Calculated properties

GeLa2Ni2Si in P4mm, tetragonal
functional: DFT-r2SCAN
conventional cell volume: 123.5 Å³
number of formula units Z: 1

1T-ZrSe2 in P-3m1
functional: r2SCAN+D3(BJ)
cell volume V: 76.55 Å³
number of atoms in the cell: 3

Hf3CuZn2 in P4/mmm
functional: MACE-MPA-0 (machine-learned potential)
unit cell volume (6 atoms): 105.2 Å³

La2SSe5Yb2 in Cm, monoclinic
functional: DFT-r2SCAN
unit-cell volume: 526.7 Å³
number of formula units Z: 2

TaTe2 in C2/m, monoclinic
functional: r2SCAN+D4
cell volume (Z = 18): 1466 Å³
volume per atom: 27.14 Å³

In4AsP2Sb in P-42m
functional: LAK
volume of the unit cell: 239.8 Å³
number of atoms in the cell: 8

orthorhombic SiSr2 in Pnma, orthorhombic
functional: r2SCAN+rVV10
cell volume V (Z = 4): 394.7 Å³

AlGaIn2P4 in Pm, monoclinic
functional: GFN1-xTB (tight binding)
cell volume (8 atoms): 191.0 Å³

Y4RuAg3 in P4/mmm
functional: DFT-r2SCAN
unit cell volume (Z = 1): 181.4 Å³

AgP2S6Sc in P-31c, trigonal
functional: r2SCAN+D3(BJ)
unit cell volume: 420.4 Å³
number of atoms in the cell: 20

Pb2ZnGe2O7 in P-421m
functional: DFT-r2SCAN
conventional cell volume: 366.4 Å³
number of atoms in the cell: 24

C2Si3Sn in Cm, monoclinic
functional: rev-vdW-DF2
cell volume (24 atoms): 392.3 Å³

S2SeTeZn4 in P3m1, trigonal
functional: DFT-PBE
volume of the unit cell (8 atoms): 186.2 Å³
volume per atom: 23.28 Å³

S2Ti in P-3m1, trigonal
functional: DFT (LDA)
conventional cell volume (3 atoms): 51.78 Å³

BiO5Y2 in P-1, triclinic
functional: r2SCAN+rVV10
unit cell volume: 463.0 Å³
number of formula units Z: 4

KNiO2 in I-42d, tetragonal
functional: r2SCAN+U
volume of the unit cell (16 atoms): 237.3 Å³

KIn4 in I4/mmm
functional: DFT-HSE06
unit-cell volume: 302.5 Å³
number of atoms in the cell: 10

Al3GaNb2 in R-3m, rhombohedral
functional: DFT-PBEsol
cell volume (hexagonal axes): 277.7 Å³
number of atoms in the cell: 18

AsHf4Rh4Sb3 in P-43m, cubic
functional: DFT-HSE06
unit cell volume: 236.0 Å³
number of formula units Z: 1

monoclinic CsH2O4P in P21/m, monoclinic
functional: DFT-PBEsol
cell volume (16 atoms): 231.5 Å³

Cr2HfN7Ti4 in R3m, rhombohedral
functional: MACE-MPA-0 (machine-learned potential)
cell volume V (hexagonal axes, 42 atoms): 407.7 Å³

SrYSi in P4/nmm
functional: MACE-MPA-0 (machine-learned potential)
volume of the unit cell: 178.6 Å³
number of atoms in the cell: 6

Th6Mn23-type Fe23Yb6
functional: DFT-r2SCAN
unit cell volume (Z = 4): 1735 Å³

As3Be4Na in R-3m, rhombohedral
functional: MS1
unit cell volume (hexagonal axes): 385.5 Å³
number of atoms in the cell: 24

AuK3S2 in R-3c, rhombohedral
functional: r2SCAN+rVV10
cell volume V (hexagonal axes, 36 atoms): 1109 Å³
volume per atom: 30.81 Å³

AlCa2GeP in P21/m, monoclinic
functional: DFT-r2SCAN
cell volume: 237.6 Å³
number of formula units Z: 2

Be4GeAs4 in P-43m
functional: DFT-r2SCAN
volume of the conventional unit cell (Z = 1): 154.7 Å³

Ca3SnTe4 in I-42m
functional: B1WC
unit cell volume: 695.7 Å³
number of formula units Z: 2

GePt4Si3 in Pm, monoclinic
functional: DFT-PBEsol
unit-cell volume (8 atoms): 122.1 Å³
volume per atom: 15.27 Å³

Cr2ILiO6 in P-31m, trigonal
functional: PBE+U
unit cell volume: 108.8 Å³
number of atoms in the cell: 10

Ga3InO6 in P-1, triclinic
functional: DFT-r2SCAN
unit-cell volume: 227.4 Å³
number of formula units Z: 2

Hg3Mg5 in Cmmm, orthorhombic
functional: DFT-PBEsol
volume of the unit cell: 328.6 Å³
number of atoms in the cell: 16